Simulation summary

Cu3PO4 [P-3m1] by r2SCAN+rVV10 -> volume of the unit cell 177.0 Å³, number of atoms in the cell 16
RbHS [P21/m] by PBEsol -> volume of the unit cell 153.0 Å³, number of atoms in the cell 6
WMoSSe3 [P3m1] by rev-vdW-DF2 -> volume of the unit cell 119.1 Å³, number of formula units Z 1, volume per atom 19.85 Å³
Ga5N4As [R3m] by PET-OMat-S (machine-learned potential) -> volume of the unit cell (hexagonal axes) 409.4 Å³, number of formula units Z 3, volume per atom 13.65 Å³
La3Ni8Ag [R3m] by r2SCAN -> volume of the unit cell (hexagonal axes, 36 atoms) 555.5 Å³, volume per atom 15.43 Å³
Co23B3C3 [R3m] by PBE -> volume of the unit cell (hexagonal axes, 87 atoms) 832.6 Å³
Rh3IrAl4 [P4/mmm] by HSE06 -> volume of the unit cell (8 atoms) 105.0 Å³
MgHg2Te3 [Cmc21] by TM -> volume of the unit cell 820.4 Å³, number of formula units Z 4